Computed values

Formula  Symmetry  Theory  E above hull [meV per atom]  Crystal binding energy relative to isolated atoms [eV atom⁻¹]  Fermi-level density of states [per eV per atom]  Bare Sommerfeld coefficient [mJ/(mol K²)]  Crystallographic density D$_{x}$ [g/cm^3]  ΔE$_{f}$ with SOC [eV atom⁻¹]
hexagonal In$_{3}$Pt$_{2}$IrY$_{3}$  P-62m, no. 189  r²SCAN  0.0  5.25  0.74  15.66  10.19  -1.012
tetragonal Ga$_{3}$Pu$_{5}$  I4/mcm, no. 140  r²SCAN  77  3.47  1.11  20.96  12.43  -0.368